Simulation summary

Crystal; Space group; System; Functional; Result
monoclinic Na2PaS6U2; No. 12; -; r²SCAN+rVV10; "occupation n_6d per Pa atom 2.4; occupation n_5f per Pa atom 1.8; centre of gravity of the occupied Pa 5f states with respect to the top of the valence band -1.24 eV; occupation n_6d per U atom 2.1; occupation n_5f per U atom 3.1; centre of gravity of the occupied U 5f states with respect to the top of the valence band -0.65 eV"
tetragonal FGd4Na5O16Si4; No. 82; at a temperature of 300 K; DFT-r2SCAN; "median mean free path Λ of thermal energy carriers 11 nm; median phonon group velocity (heat-carrying modes) 2.7 km s⁻¹; τ_median of heat-conducting phonons 3.8 ps"